First-principles data

trigonal Mg₂Zn₂S₃Se [P3m1, #156] by WC -> unit-cell volume (8 atoms) 173.4 Å³, volume per atom 21.68 Å³
Gd2UO6 [Immm] by r2SCAN -> unit cell volume 231.8 Å³, number of atoms in the cell 18